[r²SCAN] tetragonal MgCo4Ga5 (space group P4/mmm): volume of the conventional unit cell = 129.2 Å³, number of atoms in the cell = 10
[r²SCAN] triclinic tristrontium tetraphosphate (space group P1): volume of the conventional unit cell (Z = 1) = 283.2 Å³
[r²SCAN] trigonal CsRbSeO4 (space group P3m1): volume of the conventional unit cell = 293.6 Å³, number of atoms in the cell = 14
[r²SCAN] tetragonal Ca2MgZn4Ga3 (space group P-4m2): volume of the conventional unit cell (10 atoms) = 194.8 Å³, volume per atom = 19.48 Å³
[MACE-MPA-0 (machine-learned potential)] rhombohedral TbAgS2 (space group R-3m): volume of the conventional unit cell (hexagonal axes, Z = 3) = 261.4 Å³
[MACE-MPA-0 (machine-learned potential)] rhombohedral BiGaN2 (space group R-3m): volume of the conventional unit cell (hexagonal axes, Z = 3) = 160.7 Å³
[r²SCAN] monoclinic Ni2CuZn (space group C2/m): volume of the conventional unit cell (8 atoms) = 89.87 Å³
[r2SCAN+rVV10] monoclinic C9H8MnO6 (space group P21): volume of the conventional unit cell = 452.2 Å³, number of formula units Z = 2
[r2SCAN+rVV10] MoTe5O18 (space group Pc): volume of the conventional unit cell = 548.2 Å³, number of formula units Z = 2, volume per atom = 11.42 Å³
[rVV10] trigonal dizirconium carbide (space group P-31m): volume of the conventional unit cell (Z = 3) = 155.6 Å³
[MACE-MPA-0 (machine-learned potential)] orthorhombic Mo2WPt6CuNi2 (space group Cmmm): volume of the conventional unit cell = 350.0 Å³, number of formula units Z = 2
[vdW-DF3-opt1] BaRu2GeAs (space group I4mm): volume of the conventional unit cell = 205.7 Å³, number of formula units Z = 2